At the r2SCAN+rVV10 level, monoclinic Na₂CeAcTe₄ (P2/m, monoclinic) shows a convex hull distance ΔE_hull of 4 meV/atom, a cohesive energy of the solid of 4.16 eV/atom, a mass density of 5.49 g cm⁻³ and a spin-orbit-corrected formation energy per atom of -1.598 eV/atom.
At the r²SCAN level, orthorhombic KSc₂F₇ (Cmmm, orthorhombic) shows a convex hull distance ΔE_hull of 0.0 meV/atom, a cohesive energy of the solid of 5.57 eV/atom and a mass density of 3.11 g cm⁻³.
At the r²SCAN level, trigonal CdRhNpO₆ (P-31c, trigonal) shows a convex hull distance ΔE_hull of 77 meV/atom, a cohesive energy of the solid of 5.00 eV/atom, a mass density of 7.74 g cm⁻³ and a spin-orbit-corrected formation energy per atom of -1.926 eV/atom.
According to r²SCAN, orthorhombic PbUO₄ (Pbcm, orthorhombic) has a convex hull distance ΔE_hull of 0.0 meV/atom, a cohesive energy of the solid of 5.95 eV/atom, a mass density of 9.20 g cm⁻³ and a spin-orbit-corrected formation energy per atom of -2.650 eV/atom.
At the r2SCAN+rVV10 level, trigonal Rb₃SrCd₂Br₉ (P-3m1, trigonal) shows a convex hull distance ΔE_hull of 68 meV/atom, a cohesive energy of the solid of 3.03 eV/atom and a mass density of 4.05 g cm⁻³.
According to r2SCAN+rVV10, rhombohedral Tl₃Sc₃ZrTe₈ (R-3m, rhombohedral) has a convex hull distance ΔE_hull of 12 meV/atom, a cohesive energy of the solid of 4.11 eV/atom, a mass density of 6.34 g cm⁻³ and a spin-orbit-corrected formation energy per atom of -1.030 eV/atom.
At the r2SCAN+rVV10 level, CsTlHgBr6 (P312) shows a convex hull distance ΔE_hull of 61 meV/atom, a cohesive energy of the solid of 2.29 eV/atom, a mass density of 4.75 g cm⁻³ and a spin-orbit-corrected formation energy per atom of -0.862 eV/atom.
At the r²SCAN level, Cm(OH)3 (P63/m) shows a convex hull distance ΔE_hull of 0.0 meV/atom, a cohesive energy of the solid of 4.75 eV/atom, a mass density of 7.50 g cm⁻³, a M_tot of 0.00 μB per formula unit and a spin-orbit-corrected formation energy per atom of -1.981 eV/atom.
At the r²SCAN level, monoclinic RbGdTe₂O₈ (C2/c, monoclinic) shows a convex hull distance ΔE_hull of 0.0 meV/atom, a cohesive energy of the solid of 4.51 eV/atom, a mass density of 6.38 g cm⁻³ and a spin-orbit-corrected formation energy per atom of -1.825 eV/atom.
According to r²SCAN, Rb2F13 (P-1) has a convex hull distance ΔE_hull of 25 meV/atom, a cohesive energy of the solid of 1.69 eV/atom and a mass density of 2.91 g cm⁻³.
At the r²SCAN level, orthorhombic GaBF₄ (Pnma, orthorhombic) shows a convex hull distance ΔE_hull of 11 meV/atom, a cohesive energy of the solid of 4.72 eV/atom and a mass density of 3.10 g cm⁻³.
According to r²SCAN, LiFeN (Pnma) has a convex hull distance ΔE_hull of 17 meV/atom, a cohesive energy of the solid of 4.08 eV/atom and a mass density of 3.78 g cm⁻³.
At the r²SCAN level, monoclinic Cs₂IF₇ (C2/c, monoclinic) shows a convex hull distance ΔE_hull of 0.0 meV/atom, a cohesive energy of the solid of 3.13 eV/atom, a mass density of 4.54 g cm⁻³ and a spin-orbit-corrected formation energy per atom of -2.243 eV/atom.
At the r2SCAN+U level, DyFeO₃ orthoferrite (remark: 4f levels left out) shows a convex hull distance ΔE_hull of 0.0 meV/atom, a mass density of 7.87 g cm⁻³ and a total magnetic moment without the 4f contribution of 0.00 μB per formula unit. In the lab, DyFeO3 (Pnma) shows a density of 7.84 g/cm³ (orthorhombic perovskite).
At the r2SCAN+rVV10 level, monoclinic C₄H₁₆Cl₄CuN₂O₂ (C2/c, monoclinic) shows a convex hull distance ΔE_hull of 87 meV/atom, a cohesive energy of the solid of 3.77 eV/atom and a mass density of 1.85 g cm⁻³.
According to r²SCAN, monoclinic Pa₂N₃F (C2/m, monoclinic) has a convex hull distance ΔE_hull of 0.0 meV/atom, a cohesive energy of the solid of 7.16 eV/atom, a mass density of 10.63 g cm⁻³ and a spin-orbit-corrected formation energy per atom of -2.513 eV/atom.
According to r2SCAN+U, tetragonal MgMnInO₄ (P4₁22, tetragonal) has a convex hull distance ΔE_hull of 35 meV/atom and a mass density of 5.29 g cm⁻³.
At the r²SCAN level, tetragonal CeNpN₂Te (I4mm, tetragonal) shows a convex hull distance ΔE_hull of 8 meV/atom, a cohesive energy of the solid of 5.75 eV/atom, a mass density of 8.75 g cm⁻³ and a spin-orbit-corrected formation energy per atom of -1.726 eV/atom.
According to r²SCAN, SrAg2HfF8 (Pmmm) has a convex hull distance ΔE_hull of 74 meV/atom, a cohesive energy of the solid of 4.85 eV/atom, a mass density of 6.03 g cm⁻³ and a spin-orbit-corrected formation energy per atom of -3.100 eV/atom.
According to r²SCAN, tetragonal Ag₂Cu₂TiS₄ (I-42m, tetragonal) has a convex hull distance ΔE_hull of 0.0 meV/atom, a cohesive energy of the solid of 4.01 eV/atom and a mass density of 4.82 g cm⁻³.
At the r2SCAN+rVV10 level, KLiCuI3 (P21/m) shows a convex hull distance ΔE_hull of 21 meV/atom, a cohesive energy of the solid of 2.90 eV/atom, a mass density of 4.27 g cm⁻³ and a spin-orbit-corrected formation energy per atom of -1.049 eV/atom.
At the r2SCAN+rVV10 level, orthorhombic RbNa₂AgBr₄ (Cmcm, orthorhombic) shows a convex hull distance ΔE_hull of 35 meV/atom, a cohesive energy of the solid of 3.00 eV/atom and a mass density of 3.93 g cm⁻³.
At the r2SCAN+rVV10 level, HgCd4Se5 (P3m1) shows a convex hull distance ΔE_hull of 7 meV/atom, a cohesive energy of the solid of 2.58 eV/atom, a mass density of 6.08 g cm⁻³ and a spin-orbit-corrected formation energy per atom of -0.625 eV/atom.
According to r2SCAN+rVV10, KNH2 (P21/m) has a convex hull distance ΔE_hull of 0.0 meV/atom, a cohesive energy of the solid of 3.05 eV/atom and a mass density of 1.80 g cm⁻³. Experiment gives it a density of 1.64 g/cm³ (298 K).
At the r²SCAN level, tetragonal K₂PtH₄ (P4₂/mnm, tetragonal) shows a convex hull distance ΔE_hull of 0.0 meV/atom, a cohesive energy of the solid of 2.88 eV/atom, a mass density of 3.64 g cm⁻³ and a spin-orbit-corrected formation energy per atom of -0.483 eV/atom.
According to r2SCAN+rVV10, AlH5 (P2/m) has a convex hull distance ΔE_hull of 35 meV/atom, a cohesive energy of the solid of 2.59 eV/atom and a mass density of 0.95 g cm⁻³.
At the r2SCAN+rVV10 level, rhombohedral Rb₄ScPu₃Se₈ (R-3m, rhombohedral) shows a convex hull distance ΔE_hull of 5 meV/atom, a cohesive energy of the solid of 4.34 eV/atom, a mass density of 5.94 g cm⁻³ and a spin-orbit-corrected formation energy per atom of -1.813 eV/atom.
According to r²SCAN, monoclinic Li₂YbGeO₂S₂ (C2, monoclinic) has a convex hull distance ΔE_hull of 117 meV/atom, a cohesive energy of the solid of 4.44 eV/atom, a mass density of 4.72 g cm⁻³ and a spin-orbit-corrected formation energy per atom of -1.843 eV/atom.
At the r2SCAN+U level, Mg30CoMnO32 (P4/mmm) shows a convex hull distance ΔE_hull of 4 meV/atom and a mass density of 3.75 g cm⁻³.
According to r2SCAN+rVV10, rhombohedral Ca₃GeBr₈ (R-3m, rhombohedral) has a convex hull distance ΔE_hull of 5 meV/atom, a cohesive energy of the solid of 3.74 eV/atom and a mass density of 3.66 g cm⁻³.
At the r2SCAN+rVV10 level, Ba2CeZnS5 (Cmc21) shows a convex hull distance ΔE_hull of 10 meV/atom, a cohesive energy of the solid of 4.89 eV/atom and a mass density of 4.53 g cm⁻³.
At the r2SCAN+rVV10 level, orthorhombic BaLaAgS₃ (Pnma, orthorhombic) shows a convex hull distance ΔE_hull of 0.0 meV/atom, a cohesive energy of the solid of 5.10 eV/atom and a mass density of 5.12 g cm⁻³.